Q: What does DFT-r2SCAN give for Bi$_5$Sb$_2$O$_{12}$ in C2/m, monoclinic?
A: The density of states at the Fermi level with spin-orbit coupling is 0.15 per eV per atom.

Task: estimate the r2SCAN+rVV10 result for RbNiPaTe$_3$ in P2$_1$/m, monoclinic.
Answer: density of states at the Fermi level with spin-orbit coupling 0.49 per eV per atom